First-principles data

At the PET-OMAD-S (machine-learned potential) level, ordered Hf0.25Zr0.25Ti0.5O2 [Pm] shows a unit cell volume (12 atoms) of 220.2 Å³.
According to PET-OMAD-S (machine-learned potential), PdSi [F-43m] has a unit cell volume of 156.0 Å³, a number of formula units Z of 4 and a volume per atom of 19.50 Å³.
At the MACE-MPA-0 (machine-learned potential) level, NbTiO4 [Cmmm] shows a unit cell volume of 138.3 Å³, a number of atoms in the cell of 12 and a volume per atom of 11.52 Å³.
At the r2SCAN+rVV10 level, Ca3Al2Sb4 [C2/c] shows a unit cell volume (Z = 4) of 1057 Å³.